Q: What does PET-OMat-S (machine-learned potential) give for PbSn$_{3}$Te$_{4}$ (Pm-3m)?
A: The cell volume V is 268.8 Å³ and the number of formula units Z is 1.

Task: estimate the DFT-r2SCAN result for GaTlBr$_{2}$F$_{2}$ (P4/mmm).
Answer: conventional cell volume 132.9 Å³, number of formula units Z 1 and volume per atom 22.15 Å³

Task: estimate the DFT-r2SCAN result for RhPdCu3 (Cm).
Answer: cell volume (Z = 4) 254.8 Å³ and volume per atom 12.74 Å³

Task: estimate the r2SCAN-L result for Al$_{3}$CuTi (P3m1).
Answer: unit-cell volume (Z = 1) 81.85 Å³

Task: estimate the DFT-r2SCAN result for Th6PdC4 (Cmcm).
Answer: conventional cell volume 942.9 Å³, number of atoms in the cell 44 and volume per atom 21.43 Å³

Task: estimate the MACE-MPA-0 (machine-learned potential) result for α-quartz GeO$_{2}$ (P3$_{2}$21).
Answer: volume of the conventional unit cell (Z = 3) 129.3 Å³

Task: estimate the r2SCAN+rVV10 result for IrZrS$_{4}$ (P2/m).
Answer: volume of the unit cell (Z = 2) 237.6 Å³ and volume per atom 19.80 Å³

Q: What does PET-OMat-S (machine-learned potential) give for Hg2SeTe (P4/mmm)?
A: The volume of the unit cell (4 atoms) is 107.7 Å³.

Task: estimate the DFT-r2SCAN result for Sn$_{4}$AuSeS$_{2}$ (P2/m).
Answer: volume of the unit cell (Z = 1) 194.0 Å³

Q: What does DFT-PBEsol give for GeSiO$_{4}$ (P2$_{1}$)?
A: The cell volume is 177.2 Å³ and the number of formula units Z is 2.

Q: What does DFT-HSE06 give for GaAgHf (P-6m2)?
A: The unit cell volume (Z = 1) is 54.18 Å³ and the volume per atom is 18.06 Å³.

Q: What does DFT-PBEsol give for Al$_{2}$YLaO$_{6}$ (P4/mmm)?
A: The conventional cell volume (Z = 1) is 104.0 Å³.

Q: What does DFT-r2SCAN give for Cu8Sn (I4/mmm)?
A: The unit cell volume is 226.4 Å³ and the number of formula units Z is 2.

Q: What does DFT-r2SCAN give for TiSiC2 (R3m)?
A: The volume of the conventional unit cell (hexagonal axes) is 140.7 Å³ and the number of atoms in the cell is 12.

Q: What does DFT-r2SCAN give for HoS$_{2}$ (P4/nmm)?
A: The unit cell volume is 116.5 Å³ and the number of formula units Z is 2.

Task: estimate the DFT-PBEsol result for Cs2ThBrCl4I (I4mm).
Answer: volume of the unit cell (Z = 2) 675.0 Å³

Task: estimate the DFT-PBEsol result for Ga$_{2}$AlCo$_{3}$ (P-3m1).
Answer: unit-cell volume 68.23 Å³ and number of formula units Z 1

Q: What does r2SCAN+rVV10 give for Na4MoWO8 (F-43m)?
A: The volume of the unit cell (56 atoms) is 735.4 Å³.

Q: What does DFT-r2SCAN give for CdP2 (P21/c)?
A: The cell volume (Z = 8) is 564.0 Å³ and the volume per atom is 23.50 Å³.

Task: estimate the DFT-r2SCAN result for Ni$_{3}$MgSi$_{2}$ (P6$_{3}$/mmc).
Answer: unit cell volume (12 atoms) 147.0 Å³

Task: estimate the DFT-r2SCAN result for ordered PbZr$_{0.5}$Ti$_{0.5}$O$_{3}$ (R3m).
Answer: unit cell volume (hexagonal axes, 30 atoms) 405.6 Å³

Task: estimate the rev-vdW-DF2 result for BiCsF$_{4}$ (P2$_{1}$).
Answer: conventional cell volume (Z = 4) 480.2 Å³ and volume per atom 20.01 Å³

Task: estimate the DFT-r2SCAN result for Zn$_{3}$Ba$_{2}$ (R-3m).
Answer: unit-cell volume (hexagonal axes) 500.6 Å³, number of formula units Z 3 and volume per atom 33.38 Å³

Task: estimate the DFT-r2SCAN result for Ag$_{4}$MgLa$_{4}$Ca (P4/m).
Answer: conventional cell volume 291.0 Å³ and number of atoms in the cell 10

Q: What does DFT-r2SCAN give for ZrCuKSe$_{3}$ (Cmcm)?
A: The unit cell volume is 584.2 Å³ and the number of atoms in the cell is 24.

Q: What does DFT-PBE give for Co$_{6}$MoW (P-6m2)?
A: The cell volume is 92.03 Å³, the number of formula units Z is 1 and the volume per atom is 11.50 Å³.

Q: What does LAK give for ZnBe$_{3}$Se$_{4}$ (P-43m)?
A: The unit cell volume (Z = 1) is 153.0 Å³.

Task: estimate the vdW-DF3-opt1 result for C$_{13}$H$_{6}$F$_{4}$O$_{4}$Te (P2$_{1}$2$_{1}$2$_{1}$).
Answer: cell volume (112 atoms) 1222 Å³

Task: estimate the PBE+U result for MgEuF$_{4}$ (Cmcm).
Answer: unit-cell volume 342.2 Å³ and number of formula units Z 4

Q: What does WC give for ordered Rb$_{1.5}$K$_{0.5}$ZnPb (Pm)?
A: The conventional cell volume is 301.4 Å³ and the number of atoms in the cell is 8.

Q: What does r2SCAN+rVV10 give for SnZrMg$_{6}$ (Amm2)?
A: The conventional cell volume is 352.1 Å³ and the number of atoms in the cell is 16.

Q: What does DFT-PBE give for cubic perovskite SnPbO$_{3}$ (Pm-3m) (remark: doubtful)?
A: The unit cell volume is 70.46 Å³ and the number of formula units Z is 1.